We ran r2SCAN meta-GGA on Hf4Co2Zn5 [P2/m] and found that its ΔHf is -0.23 eV/atom. We ran r2SCAN with HSE06 band edges on v_V in SrSnV2O8 (strontium tin vanadium oxide) [C2/c] and found that its no-phonon line energy for hole trapping by the defect in charge state 0 is 2.66 eV and its classical barrier height Eb for nonradiative h⁺ capture at q = 0 is 0.04 eV. When Ba2YZrO6 (barium yttrium zirconium oxide) [C2/m] is calculated with HSE06 hybrid DFT, the largest sphere-integrated O moment magnitude is 0.25 μ_B. When Ru2SiGe3 [P3m1] is calculated with PET-OMat-S (machine-learned potential), the atomic volume is 17.2 Å3/atom. We ran HISS on La6UO12 (lanthanum uranium oxide) [R-3] and found that its computed min. direct gap is 4.586 eV and its harmonic mean of the directional hole effective masses is 3.622 mₑ. We ran r2SCAN+rVV10 with HSE06 band edges on F on Se's site in As2Se2S [C2/m] (site 4i at 0.48 0 0.72) and found that its zero-phonon line for electron capture in charge state 0 is 0.69 eV, its Franck–Condon shift for electron capture at charge 0 is 0.56 eV, its mean phonon energy Eph for capture of an electron by the 0 charge state is 10 meV, its lower bound on the HR factor for electron capture at charge 0 is 56.6 and its classical barrier for electron capture by multiphonon emission at a center of charge 0 is 0.01 eV. When CsIO3 [Pmn2_1] is calculated with DFT-LDA (remark: doubtful: it includes the strain energy of another functional's geometry), the ΔHf is -1.18 eV/atom. Experimentally, CsIO3 (phase not stated) has a formation enthalpy of -526.3 kJ/mol (298 K). When KIrS2 (potassium iridium sulfide) [P-3m1] is calculated with DFT (PBEsol), the bulk elastic modulus is 78 GPa. When an ultrathin sheet of RhSeI [P2_1/m] (2-layer-thick film) is calculated with HSE06+D3, the energy of cleavage is 0.23 J/m². When O_F in α-CaAlF5 (site 4e, (x, y, z) = (0, 0.06, 0.25), μ limit with the lowest defect E_form) is calculated with r2SCAN with HSE06 band edges, the defect formation energy at mid-gap is 0.91 eV. When Mg6SeTe5 [R3] is calculated with r2SCAN meta-GGA (remark: without LO-TO splitting), the highest phonon wavenumber at q = 0 (without LO–TO splitting) is 279 cm⁻¹. When Cd2V2O7 (cadmium vanadium oxide) [P-1] is calculated with r2SCAN meta-GGA, the computed energy band gap is 2.97 eV.